Calculated properties

hybrid DFT (HSE06) predicts that Nb$_4$Mn (I4/m) has a volume of the unit cell (Z = 2) of 164.7 Å³ and a volume per atom of 16.47 Å³. PET-OMATPES (a learned potential that was trained on r²SCAN), at its own relaxed structure and not DFT's gives wurtzite magnesium telluride (P6$_3$mc) a conventional cell volume (4 atoms) of 135.2 Å³.